Within DFT (r2SCAN), Mg2SeS [I-42d] is found to have a per-axis rms displacement of Mg atoms from equilibrium at 298 K of 0.116 Å, a per-axis rms displacement of Se atoms from equilibrium at 298 K of 0.109 Å and a per-axis rms displacement of S atoms from equilibrium at 298 K of 0.107 Å.
Within DFT (r2SCAN), Cu2GeO3 [Cc] is found to have a per-axis rms displacement of Cu atoms from equilibrium at 298 K of 0.139 Å, a per-axis rms displacement of Ge atoms from equilibrium at 298 K of 0.095 Å and a per-axis rms displacement of O atoms from equilibrium at 298 K of 0.116 Å.
HgAg2GeS4 [I-42m] was studied in DFT (r2SCAN), where its per-axis rms displacement of Ag atoms from equilibrium at 298 K equals 0.206 Å, its per-axis rms displacement of Hg atoms from equilibrium at 298 K equals 0.180 Å, its per-axis rms displacement of Ge atoms from equilibrium at 298 K equals 0.104 Å and its per-axis rms displacement of S atoms from equilibrium at 298 K equals 0.136 Å.
WIn6MgO12 [P-1] was studied in r2SCAN+U, where its per-axis rms displacement of Mg atoms from equilibrium at 298 K equals 0.072 Å, its per-axis rms displacement of In atoms from equilibrium at 298 K equals 0.066 Å, its per-axis rms displacement of W atoms from equilibrium at 298 K equals 0.059 Å and its per-axis rms displacement of O atoms from equilibrium at 298 K equals 0.077 Å.